When Eu₂IBrF₂ [P4/nmm] is calculated with r²SCAN+U, with Eu²⁺ and U = 5 eV, the r2SCAN+U bandgap with 4f electrons treated as valence is 3.36 eV.

When TbNi₂CuSi₆ [Cmcm] (U: 5, valence: 3) is calculated with r²SCAN+U, with Tb³⁺ and U = 5 eV, the r2SCAN+U bandgap with 4f electrons treated as valence is 0.00 eV.